| formula | space group | case | functional | remark | result |
|---|---|---|---|---|---|
| cesium cadmium arsenide (Cs4CdAs2) | R-3m, rhombohedral | - | evGW@r2SCAN | - | calculated electronic band gap 1.69 eV |
| film of TaBO4(100) [I41/amd] on PbTiO3(110) [Pm-3m] | - | - | r2SCAN+rVV10 | - | separation work 2.15 J/m2; closest atomic contact across the interface 2.02 angstrom; interface dipole 1.46 eV |
| V-Ir compound V3Ir7 | C2/m, monoclinic | - | DFT-r2SCAN | - | ε″ (interband, 0.5 eV) 92; ε″ (interband, 0.75 eV) 65; ε″ (interband, 1 eV) 63; ε″ (interband, 1.25 eV) 57; ε″ (interband, 1.5 eV) 56; ε″ (interband, 2 eV) 45 |
| BaCa | P4/nmm | - | DFT-r2SCAN | - | mean Bader atomic volume of barium 54.9 Å3; mean Bader atomic volume of calcium 54.8 Å3 |
| WRe2S5Te | P3m1, trigonal | on the lattice of WTa2S5Te | rVV10 | - | density of states N(E) averaged over approximately E_F ± 0.2 eV 0.614 states/eV per atom |
| Hf4Zn2CN | P-3m1, trigonal | - | DFT-r2SCAN | - | Fermi-level density of states 0.44 per eV per atom |
| Ag-Cu-Al compound Ag2CuAl2 | R3m, rhombohedral | (11-20) face, 7.1 Å film | HISS | - | work function φ 4.23 eV |
| GdNiGa3 | I4mm | gap: HSE06, wavelength: 193, period: 100, width: 30, height: 150 | an index that was given by hand | with an index that was given by hand | ER of the wire-grid polarizer (WGP) at 193 nm 6.4 dB; 193 nm transmittance as a wire-grid polarizer 27 %; refractive index n of the film at 193 nm 0.55; imaginary part of the film's refractive index at 193 nm 2.10 |